Simulation summary

According to HSE06, Si7C5 (Pmc2_1) has a volume of 11.5 Å^3/atom.

According to r2SCAN, chalcopyrite zinc tin nitride (I-42d) has an electron effective mass m* of 0.07 m_e.

At the r2SCAN level, LaPdCuSi2 (I-4m2) shows an ωp of 5.42 eV, a √⟨v_F²⟩ of 7.47 ×10⁵ m/s, an electrical resistivity times electron MFP of 12.7 ×10⁻¹⁶ Ω m², a lowest free-carrier plasma energy of 4.97 eV, a plasma frequency along the direction where it is highest of 6.24 eV and a product of resistivity and electron mean free path along the most favourable axis of 9.51 ×10⁻¹⁶ Ω m².

According to r²SCAN+rVV10, Rb2BiNpTe4 (P2/m) has an electron mass parallel to the b-axis of 0.17 m_e, a me* at 7° from a of 0.39 m_e and an electron m* at 7° relative to the a–b plane normal of 0.90 m_e.

At the r2SCAN level, Sc6Cu5Ag (Cmmm) shows a scandium 3d occupation number per atom of 1.9, a band center ε_3d − EF of occupied Sc states of -1.86 eV, a copper 3d occupation number per atom of 9.7, a band center ε_3d − EF of occupied Cu states of -3.32 eV, a silver 4d occupation number per atom of 9.7 and a band center ε_4d − EF of occupied Ag states of -5.67 eV.

According to r²SCAN+U, Cu2GeO4 (C2/m) has a total magnetic moment per atom of 0.00 μB per atom.

At the r2SCAN level, the (001) face of BaMg2O3 (Immm) (top layer BaO, then Mg, from the bulk band edges) shows a surface electron affinity χ of -0.37 eV.

At the r2SCAN level, Ca4TaN4 (P-1) (at a temperature of 300 K) shows a 50% quantile of the κL-weighted phonon frequency distribution for a 100 nm grain size of 72 1/cm and a 90% quantile of the κL-weighted phonon frequency distribution for a 100 nm grain size of 201 1/cm.

According to r2SCAN, MgZrN2 (P3m1) (temperature: 300) has a lattice thermal conductivity along [001] at 300 K obtained by solving the BTE with r2SCAN force constants of 17.72 W/(m K).

At the r2SCAN level, Cs2RbSnF6 (R-3m) shows a ΔE_hull of 69 meV atom⁻¹, a cohesive energy (E_coh) of 3.89 eV/atom, a D_calc of 4.12 g cm⁻³ and a formation energy with SOC of -2.825 eV/atom.

According to HSE06+SOC, mobile electrons in BeGeAsP (I2_12_12_1) has an absolute Seebeck coefficient S(T = 900 K) at doping level N = 1e+18 cm⁻³ of -624 μV K⁻¹, an absolute Seebeck coefficient S(T = 900 K) at doping level N = 1e+19 cm⁻³ of -427 μV K⁻¹, an absolute Seebeck coefficient S(T = 900 K) at doping level N = 1e+20 cm⁻³ of -242 μV K⁻¹ and an absolute Seebeck coefficient S(T = 900 K) at doping level N = 1e+21 cm⁻³ of -109 μV K⁻¹.

At the r2SCAN level, LiYbAs (Pnma) shows an Yb-5d N(EF) per eV per Yb atom of 0.035, an Yb-4f N(EF) per eV per Yb atom of 0.51, an As-4s N(EF) per eV per As atom of 0.001 and an As-4p N(EF) per eV per As atom of 0.015.

According to HSE06+SOC, hole carriers in magnesium dimolybdate (P2_1/c) (remark: The holes are so heavy that they may hop rather than move in bands, which the calculation assumes) has an absolute Seebeck coefficient S(T = 300 K) at doping level N = 1e+18 cm⁻³ of 776 μV K⁻¹, an absolute Seebeck coefficient S(T = 300 K) at doping level N = 1e+19 cm⁻³ of 577 μV K⁻¹, an absolute Seebeck coefficient S(T = 300 K) at doping level N = 1e+20 cm⁻³ of 379 μV K⁻¹ and an absolute Seebeck coefficient S(T = 300 K) at doping level N = 1e+21 cm⁻³ of 177 μV K⁻¹.

According to r²SCAN+D4, C11H7N (P2_1) (+1.5% biaxial strain parallel to (001)) (remark: doubtful: the cell isn't fully relaxed) has a calculated minimum direct band gap of 2.880 eV.

According to r2SCAN, MgPd9Bi2 (P4/mmm) has a σ_abs/V for a small spherical nanoparticle in water at λ = 400–700 nm of 12 μm²/μm³ and a σ_abs/V for a small spherical nanoparticle in water at λ = 700–1350 nm of 3.2 μm²/μm³.

According to r2SCAN, Na3HfV2Se6 (C2/m) has an electron effective mass m* of 41.00 m_e.